r2SCAN predicts that Au2GaMg8 [Immm] has a plasma energy ħω_p of 5.59 eV, a Fermi velocity v_F (rms) of 9.24 ×10⁵ m/s, a figure of merit ρ_0λ of 15.2 ×10⁻¹⁶ Ω m², a minimum plasma frequency of 5.26 eV, a ħω_p (max) of 6.08 eV and a resistivity × MFP along the best axis of 13.2 ×10⁻¹⁶ Ω m². PBE0 gives the F_O–F_O center in cubic scandia a metastable trap level E_t − E_v (2+/+) of 5.41 eV and a metastable trap level E_t − E_v (+/0) of 5.36 eV. r2SCAN predicts that RhTiRuSe4 [Cm] has a bandwidth of spin-wave excitations of 65 meV. PBEsol gives hexagonal Laves phase Be2V a phonon-induced electrical resistivity parallel to the basal plane at 300 K of 41.93 uOhm cm, a ρ_c (phonon-limited, 300 K) of 21.34 uOhm cm, a λ_e-ph of 0.161 and a mean free path l_e of conduction electrons at 300 K of 8.630 nm. r2SCAN gives MoN3Ta2 [P-62m] a volume of 10.6 Å³ per atom. r2SCAN+rVV10 predicts that Pnma MoO3(100) on P63mc GaN(11-20) has a work of separation of 0.95 J/m², a minimum interfacial distance of 1.96 Å and an interface dipole potential of 1.02 eV. r2SCAN gives Ge2O7Sr2Zn melilite (temperature: 300 K) a phonon thermal conductivity of 1.2 W/(m K), a k_L (no isotope scattering) of 1.2 W/(m K), a lattice thermal conductivity at a crystallite size of 100 nm of 1.0 W/(m K), a lattice component of thermal diffusivity of 0.54 mm²/s, an isochoric volumetric heat capacity of 2.17 MJ/(m³ K) and a heat-capacity-weighted anharmonic phonon linewidth as a percentage of frequency of 7.1. r2SCAN predicts that 10H-silicon carbide [P3m1] (-0.5% equibiaxial strain in (10-10)) has a minimum optical phonon frequency ω_min at the Γ point (imaginary modes negative) of 93.98 cm-1, an ε_∞ (isotropic average) of 6.591 and a zero-frequency electronic refractive index (directional average) of 2.567. When unstrained SiC (moissanite, P63mc) is measured, the refractive index is 2.69 (single crystal). When unstrained SiC (phase not stated) is measured, the electronic permittivity is 6.7 (approximate). r2SCAN gives GaMgPdPt [F-43m] an interband contribution to ε_2 at 3 eV of 6.4 and an interband contribution to ε_2 at 5 eV of 6.8. r2SCAN with HSE06 band edges predicts that interstitial Y in orthorhombic Y2TiO5 [Pnma] (in the growth that favours it most) (remark: further charges may be stable) has a defect formation energy at the valence band maximum (q = +3) of -8.13 eV and a defect formation energy at the valence band maximum (q = +2) of -4.48 eV. r2SCAN predicts that CuRh9Ta2 [P4/mmm] has a 400–700 nm absorption cross section per volume of a sphere in water in the small-particle limit of 9.1 μm²/μm³ and a 700–1350 nm absorption cross section per volume of a sphere in water in the small-particle limit of 3.0 μm²/μm³. r2SCAN+rVV10 gives La3GaO [Pm-3m] a first-neighbor distance r(La–O) of 2.49 Å and a first-neighbor distance r(La–Ga) of 3.53 Å. r2SCAN + spin-orbit coupling gives HfNi2Sn2Zr [Pm] a spin splitting of the valence band of 0.00 meV, a spin splitting Δ_CB of 0.00 meV and a spin-splitting coefficient α_CB of 0.06 eV Å. r2SCAN predicts that IrNi6V2 [C2/m] has a mean imaginary part of the interband dielectric function from 800 to 2500 nm of 64. r2SCAN+rVV10 gives C3H5BrCuN3S [P2_1/c] a Cu 3d orbital occupancy per atom of 9.8, an occupied Cu 3d band centre relative to the VBM of -1.23 eV, a C 2p orbital occupancy per atom of 2.4, an occupied C 2p band centre relative to the VBM of -6.86 eV, a N 2p orbital occupancy per atom of 2.9 and an occupied N 2p band centre relative to the VBM of -6.48 eV. r2SCAN gives the (010) surface of FeSbTe [P2_1/c] a surface energy γ of 0.65 J/m². r2SCAN+rVV10 gives amorphous Si72La28 oxynitride with 69% N (remark: a learned potential made the glass) an amorphous limit of thermal conductivity (Cahill–Pohl) at 300 K of 1.1 W/(m K), a κ_min (Cahill-Pohl, high-T limit) of 1.4 W/(m K), a longitudinal sound velocity v_l of 6.52 km/s and a v_T of 3.56 km/s. PBEsol gives Bi2S7Sr2 [Imma] a volume of 25.6 Å³ per atom. r2SCAN+U and HSE06 gives Ca2CrO7P [Cm] (remark: signs depend on the cell's orientation) an e31 of 0.13 C m⁻², an e32 of -0.16 C m⁻², an e33 of 0.00 C m⁻² and an e35 of -0.06 C m⁻². r2SCAN+U predicts that BiFe2O6Y [R3] has an n-type DOS effective mass of 2.0 m_e, an electron effective density of states (Nc) at 300 K of 7.1e+19 per cm³, an energy difference from the first conduction band to the next with the same spin of 0.13 eV, an opposite-spin CB edge relative to the overall CB minimum of 0.17 eV, a hole effective mass m_p* of 2.0 m_e and a density-of-states mass m_d* for holes of 4.9 m_e. HSE06 + spin-orbit coupling predicts that electrons in AgBO2 [C2/c] has a S at carrier concentration 1e+18 cm⁻³ and T = 900 K of -621 uV/K, a S at carrier concentration 1e+19 cm⁻³ and T = 900 K of -423 uV/K, a S at carrier concentration 1e+20 cm⁻³ and T = 900 K of -232 uV/K and a S at carrier concentration 1e+21 cm⁻³ and T = 900 K of -82 uV/K. r2SCAN gives AuPPd5 [P4/mmm] an average Bader volume per Pd atom of 15.5 Å³, an average Bader volume per Au atom of 17.8 Å³ and an average Bader volume per P atom of 12.0 Å³. r2SCAN+D3(BJ) predicts that 2H-tantalum(IV) sulfide (under uniaxial strain of +1.2% in the [1-100] direction) has a mean transverse strain ε_trans of -0.249 %. r2SCAN gives MgVCo2 [P4/mmm] an average Bader charge of Mg of 1.55 e, an average Bader charge of V of 0.96 e and an average Bader charge of Co of -1.26 e. r2SCAN predicts that Cu3(PO4)2 [P-1] has a magnetic moment of 0.00 μB/atom. r2SCAN gives Al4AuRuY2 [Amm2] a 400–700 nm absorption cross section per volume of a sphere in water in the small-particle limit of 16 μm²/μm³ and a 700–1350 nm absorption cross section per volume of a sphere in water in the small-particle limit of 5.6 μm²/μm³. r2SCAN+rVV10 and r2SCAN gives CdS [R3m] (remark: signs depend on the cell's orientation) an e15 of -0.21 C m⁻², an e22 of 0.10 C m⁻², an e31 of -0.25 C m⁻² and an e33 of 0.46 C m⁻². r2SCAN gives Cd2MoN4W [P-6m2] a lattice constant a of 2.972 Å, a lattice constant c of 11.92 Å, a mass density of 10.21 g/cm^3 and an average distance from each atom to its closest neighbor of 2.200 Å. r2SCAN predicts that orthorhombic cesium lead tribromide (under uniaxial strain of -1.2% in the [100] direction) has a minimum optical phonon frequency ω_min at the Γ point (imaginary modes negative) of 19.33 cm-1, an ε_∞ (isotropic average) of 3.650 and a zero-frequency electronic refractive index (directional average) of 1.910. r2SCAN gives HgLi2O4Si [I-42m] a shear modulus of 43 GPa and a modulus of elasticity of 112 GPa. HSE06 predicts that Hg2MgTe3 [Cmc2_1] has a heat of formation of -0.52 eV/atom. EAM (force field) predicts that hcp Ru [P63/mmc] (+1.6% biaxial strain in the (0001) plane) has a minimum optical phonon frequency ω_min at the Γ point (imaginary modes negative) of 188.8 cm-1.